DFT results

When C6H18Cl2N2O2 (P-1) is calculated with HSE, the calculated electronic band gap is 6.85 eV.
When pyrochlore ruthenate Ru2Eu2O7 is calculated with HSE, the calculated electronic band gap is 1.38 eV.
We ran HSE on ZrCaTeO6 (P312, trigonal) and found that its calculated electronic band gap is 4.56 eV.
We ran HSE on MgCaS2 (Cmcm, orthorhombic) and found that its calculated electronic band gap is 4.01 eV.
We ran GW (G0W0 from r2SCAN) on Sn4HfS10 (C2/m, monoclinic) and found that its calculated electronic band gap is 1.96 eV.
When Al2Ga3As5 (I-4m2, tetragonal) is calculated with AM05, the calculated electronic band gap is 0.96 eV. Experiment gives Al0.40Ga0.60As (alloy, F-43m) a band gap of 1.92 eV (film, 296 K, band-edge photoluminescence peak energy, composition by AES).
When C18H15ClN2O2S (P-1) is calculated with HSE, the calculated electronic band gap is 3.81 eV.
When SnZrHfS6 (Cm, monoclinic) is calculated with TASK, the calculated electronic band gap is 1.43 eV.
When SnZn2Pb4Te7 (R3m, rhombohedral) (on the lattice of Pb4Cd2SnTe7) is calculated with HSE, the calculated electronic band gap is 0.00 eV.
We ran HSE on KF5 (I4_1/amd, tetragonal) and found that its calculated electronic band gap is 2.14 eV.
We ran r²SCAN on Al3Cu2Ru (P4/mmm, tetragonal) and found that its calculated electronic band gap is 0.00 eV.
We ran HSE on AgSbSe2 (I41/amd) and found that its calculated electronic band gap is 0.00 eV. In experiments on AgSbSe2 (Fm-3m), the band gap is 0.58 eV (298 K).
We ran r²SCAN on InPd2Pt3 (Fddd, orthorhombic) (-1% biaxial strain in the (001) plane) and found that its calculated electronic band gap is 0.00 eV.
When Cu2Hf3 (I4/mmm, tetragonal) is calculated with r²SCAN, the calculated electronic band gap is 0.00 eV.
We ran HSE on CaSnTe2 (P4/mmm) and found that its calculated electronic band gap is 0.51 eV.
When AgRuSr2N (P4/mmm, tetragonal) is calculated with HSE, the calculated electronic band gap is 0.00 eV.